Formula	Space group	Case	Method	Remark	Result
Cd3MgS4	P-43m	sulfur self-interstitial, in the growth environment that most promotes this defect	r2SCAN+rVV10 with HSE06 band edges	-	E_f(q = +4, E_F = E_VBM) 1.46 eV; E_f(q = +3, E_F = E_VBM) 1.01 eV; E_f(q = +2, E_F = E_VBM) 0.61 eV; E_f(q = +1, E_F = E_VBM) 0.91 eV; E_f(q = 0, E_F = E_VBM) 1.54 eV; E_f(q = -2, E_F = E_VBM) 7.12 eV
α-aluminum oxide	R-3c	rhodium incorporated on the aluminum sublattice, in the growth environment that most promotes this defect	r2SCAN with HSE06 band edges	further charges may be stable	E_f(q = +4, E_F = E_VBM) -1.26 eV; E_f(q = +3, E_F = E_VBM) -2.22 eV; E_f(q = +2, E_F = E_VBM) -1.99 eV; E_f(q = +1, E_F = E_VBM) -1.14 eV; E_f(q = 0, E_F = E_VBM) 0.81 eV; E_f(q = -1, E_F = E_VBM) 6.39 eV
MgS	F-43m	P on S's site, in the growth that favours it most	r2SCAN with HSE06 band edges	-	E_f(q = 0, E_F = E_VBM) 1.74 eV; E_f(q = -1, E_F = E_VBM) 3.90 eV
3R-copper scandium oxide	-	scandium vacancy, in the growth environment that most promotes this defect	r2SCAN with HSE06 band edges	further charges may be stable	E_f(q = -2, E_F = E_VBM) 5.31 eV; E_f(q = -3, E_F = E_VBM) 6.21 eV
InSe3Si	C2/m	fluorine incorporated on the selenium sublattice, Wyckoff 4i, x = 0.31, y = 0, z = 0.39, growth conditions giving the defect its lowest formation energy	r2SCAN+rVV10 with HSE06 band edges	-	E_f(q = +1, E_F = E_VBM) -0.01 eV; E_f(q = 0, E_F = E_VBM) 1.22 eV; E_f(q = -1, E_F = E_VBM) 2.46 eV
Ba2BiInSe5	Cmc21	potassium incorporated on the barium sublattice, Wyck. 4a, frac. coords. 0 0.13 0.37, most defect-favoring growth limit	r2SCAN+rVV10 with HSE06 band edges	further charges may be stable	E_f(q = +1, E_F = E_VBM) 0.85 eV; E_f(q = -1, E_F = E_VBM) 0.97 eV
half-Heusler NbRuSb	F-43m	hydrogen interstitial, in the growth environment that most promotes this defect	r2SCAN with HSE06 band edges	-	E_f(q = +1, E_F = E_VBM) 0.68 eV; E_f(q = 0, E_F = E_VBM) 1.70 eV; E_f(q = -1, E_F = E_VBM) 3.25 eV
GaLaTe2	P21/m	hydrogen interstitial, in the growth environment that most promotes this defect	r2SCAN+rVV10 with HSE06 band edges	further charges may be stable	E_f(q = +1, E_F = E_VBM) 0.49 eV; E_f(q = 0, E_F = E_VBM) 1.62 eV; E_f(q = -1, E_F = E_VBM) 2.59 eV
AgInSeS	Cc	F on S's site, in the growth that favours it most	r2SCAN+rVV10 with HSE06 band edges	further charges may be stable	E_f(q = +1, E_F = E_VBM) 0.44 eV; E_f(q = -1, E_F = E_VBM) 2.78 eV
BaGa2Se4	Cccm	selenium vacancy, 8l site at (0.24, 0.91, 0), under the defect's most favorable growth conditions	r2SCAN+rVV10 with HSE06 band edges	-	E_f(q = +2, E_F = E_VBM) -0.51 eV; E_f(q = +1, E_F = E_VBM) 0.38 eV; E_f(q = 0, E_F = E_VBM) 1.48 eV; E_f(q = -1, E_F = E_VBM) 4.10 eV; E_f(q = -2, E_F = E_VBM) 6.85 eV
Sr2MgBiSb	Cmc21	Mg vacancy, in the growth that favours it most	r2SCAN+rVV10 with HSE06 band edges	further charges may be stable	E_f(q = -1, E_F = E_VBM) 2.02 eV; E_f(q = -2, E_F = E_VBM) 2.18 eV
brookite titania	Pbca	lithium interstitial, in the growth environment that most promotes this defect	r2SCAN with HSE06 band edges	further charges may be stable	E_f(q = +1, E_F = E_VBM) -3.09 eV
Ga2Te3	Cc	Ga vacancy, site 4a at 0 0.09 0, in the growth that favours it most	r2SCAN+rVV10 with HSE06 band edges	-	E_f(q = 0, E_F = E_VBM) 1.39 eV; E_f(q = -1, E_F = E_VBM) 1.42 eV; E_f(q = -2, E_F = E_VBM) 2.57 eV; E_f(q = -3, E_F = E_VBM) 3.29 eV
1:2 ordered perovskite barium magnesium niobate	-	cobalt incorporated on the magnesium sublattice, in the growth environment that most promotes this defect	r2SCAN with HSE06 band edges	further charges may be stable	E_f(q = +3, E_F = E_VBM) -4.41 eV; E_f(q = +2, E_F = E_VBM) -3.24 eV; E_f(q = +1, E_F = E_VBM) -1.94 eV; E_f(q = -1, E_F = E_VBM) 3.53 eV
weberite-type La3O7Ta	-	lanthanum vacancy, Wyck. 4a, frac. coords. 0 0 0, most defect-favoring growth limit	r2SCAN with HSE06 band edges	By its imaginary polar vibration the perfect crystal would distort at 0 K, and these numbers are for the undistorted form	E_f(q = +3, E_F = E_VBM) 2.27 eV; E_f(q = +2, E_F = E_VBM) 2.94 eV; E_f(q = 0, E_F = E_VBM) 4.76 eV; E_f(q = -3, E_F = E_VBM) 8.08 eV
argyrodite-type Ag7S6Ta	Pc	iron incorporated on the tantalum sublattice, in the growth environment that most promotes this defect	r2SCAN with HSE06 band edges	-	E_f(q = +1, E_F = E_VBM) 0.71 eV; E_f(q = 0, E_F = E_VBM) 1.08 eV; E_f(q = -1, E_F = E_VBM) 1.72 eV; E_f(q = -2, E_F = E_VBM) 2.76 eV; E_f(q = -3, E_F = E_VBM) 5.32 eV
pyrite-type ruthenium disulphide	Pa-3	nitrogen incorporated on the sulfur sublattice, in the growth environment that most promotes this defect	r2SCAN with HSE06 band edges	-	E_f(q = +1, E_F = E_VBM) 2.43 eV; E_f(q = 0, E_F = E_VBM) 3.17 eV; E_f(q = -1, E_F = E_VBM) 4.13 eV
Ba2O6SrTe	R-3	antimony incorporated on the tellurium sublattice, in the growth environment that most promotes this defect	r2SCAN with HSE06 band edges	-	E_f(q = +1, E_F = E_VBM) 0.01 eV; E_f(q = 0, E_F = E_VBM) 0.55 eV; E_f(q = -1, E_F = E_VBM) 1.79 eV
ferroelectric LiNbO3	R3c	Ga on Li's site, in the growth that favours it most	r2SCAN with HSE06 band edges	further charges may be stable	E_f(q = +2, E_F = E_VBM) -7.49 eV; E_f(q = +1, E_F = E_VBM) -3.06 eV
Sr3Ga4O9	P-1	Cl on O's site, site 2i at 0.3 0.64 0.91, in the growth that favours it most	r2SCAN with HSE06 band edges	-	E_f(q = +1, E_F = E_VBM) -1.59 eV; E_f(q = -1, E_F = E_VBM) 5.58 eV
Ba4S3Se	Cmmm	chlorine incorporated on the sulfur sublattice, site 4e, (x, y, z) = (0.25, 0.25, 0), μ limit with the lowest defect E_form	r2SCAN+rVV10 with HSE06 band edges	further charges may be stable	E_f(q = +1, E_F = E_VBM) -2.75 eV; E_f(q = 0, E_F = E_VBM) 0.20 eV
CaMg3SiN4	I41/a	La on Ca's site, in the growth that favours it most	r2SCAN with HSE06 band edges	further charges may be stable	E_f(q = +1, E_F = E_VBM) -2.49 eV; E_f(q = -1, E_F = E_VBM) 4.95 eV; E_f(q = -2, E_F = E_VBM) 9.08 eV
zinc diarsenide	P43212	selenium incorporated on the arsenic sublattice, 8b lattice site, (x, y, z) = (0.0, 0.98, 0.87), growth limit where this defect forms most easily	r2SCAN with HSE06 band edges	-	E_f(q = +1, E_F = E_VBM) 0.45 eV; E_f(q = 0, E_F = E_VBM) 1.64 eV
Zn2VN3	Cmc21	Zn on N's site, site 4a at 0 0.35 0.85, in equilibrium with the phases into which the crystal would decompose	r2SCAN with HSE06 band edges	further charges may be stable	E_f(q = +3, E_F = E_VBM) -0.48 eV; E_f(q = +2, E_F = E_VBM) 0.42 eV; E_f(q = +1, E_F = E_VBM) 2.10 eV